Computed values

[PBEsol] Sr2La2CuAgO8 (No. 38): cell volume V = 381.8 Å³, number of formula units Z = 2
[vdW-DF2] BaAl2TiO6 (No. 148): unit cell volume (hexagonal axes, 30 atoms) = 436.2 Å³
[HSE06] Hg3SnSeTe3 (No. 123): volume of the unit cell = 222.7 Å³, number of formula units Z = 1
[PBEsol] Ba4BiSb (No. 107): cell volume = 531.5 Å³, number of atoms in the cell = 12
[r2SCAN+rVV10] Y4Te7 (P-42m): unit-cell volume = 329.4 Å³, number of atoms in the cell = 11
[CHGNet 0.3.0 (machine-learned potential)] W2AuPd3 (No. 25): volume of the conventional unit cell = 94.49 Å³, number of formula units Z = 1
[PET-OMAD-S (machine-learned potential)] LiAg3O2 (Ibam): unit-cell volume (Z = 4) = 327.0 Å³
[r2SCAN+rVV10] ZnIn8Al6SiP16 (No. 81): unit-cell volume (32 atoms) = 720.6 Å³, volume per atom = 22.52 Å³
[AM05] Mg2Pd (No. 164): cell volume V = 103.3 Å³, number of formula units Z = 2
[PBEsol] SrAgIn (No. 44): cell volume V = 317.6 Å³, number of formula units Z = 4
[EAM (force field)] W2Mo (No. 63): unit-cell volume (12 atoms) = 190.7 Å³
[PBE] ordered Ge1.5Sn1.5N4 (No. 174): cell volume = 205.8 Å³, number of atoms in the cell = 14
[PET-OMat-S (machine-learned potential)] orthorhombic BaCl2: unit cell volume (Z = 4) = 369.5 Å³
[MACE-MPA-0 (machine-learned potential)] ErNbO4 (Cmmm): unit cell volume = 161.6 Å³, number of atoms in the cell = 12
[PET-MAD-S 1.6 (machine-learned potential)] layered perovskite Sr2MoO4 (I4/mmm): volume of the conventional unit cell (14 atoms) = 196.0 Å³
[PBE] Ba3HfZr2O9 (P4/mmm): cell volume V = 226.2 Å³, number of formula units Z = 1
[r2SCAN+U] Li2NiO3 (No. 12): unit cell volume = 188.9 Å³, number of formula units Z = 4
[PBE] ThMn12-type YFe12: unit cell volume (26 atoms) = 333.1 Å³, volume per atom = 12.81 Å³
[PBE] MgAl2O4 (No. 160): unit cell volume (hexagonal axes, 42 atoms) = 406.2 Å³
[r2SCAN] K2NaAlH5 (No. 12): unit cell volume (144 atoms) = 2137 Å³
[HSE06] Hf2GaC (No. 194): unit cell volume = 130.6 Å³, number of formula units Z = 2, volume per atom = 16.32 Å³
[r2SCAN] ThCoGa (No. 189): unit cell volume = 166.8 Å³, number of formula units Z = 3
[PBEsol] fluorite-type CoSi2 (No. 225): volume of the conventional unit cell = 150.0 Å³, number of formula units Z = 4
[PBEsol] CsLiZnS2 (No. 119): unit-cell volume = 222.1 Å³, number of formula units Z = 2
[r2SCAN+rVV10] La2SbI2 (No. 164): unit cell volume = 197.2 Å³, number of formula units Z = 1
[PBE] matlockite-type BaFBr (No. 129): unit cell volume = 156.3 Å³, number of formula units Z = 2, volume per atom = 26.05 Å³
[r2SCAN+rVV10] 1T-TiSe2: conventional cell volume (3 atoms) = 66.15 Å³
[r2SCAN+rVV10] La6FeCl11 (No. 12): cell volume (36 atoms) = 987.1 Å³
[AM05] Mn3Al2Si3O12 (Ia-3d): cell volume = 1571 Å³, number of formula units Z = 8
[revPBE] A15 Mo3Ga (No. 223): cell volume V = 123.7 Å³, number of formula units Z = 2, volume per atom = 15.46 Å³
[PBEsol] La2ZrO2 (No. 139): unit-cell volume = 241.2 Å³, number of atoms in the cell = 10, volume per atom = 24.12 Å³
[r2SCAN] Rb2SnP2 (No. 72): cell volume V (Z = 4) = 685.4 Å³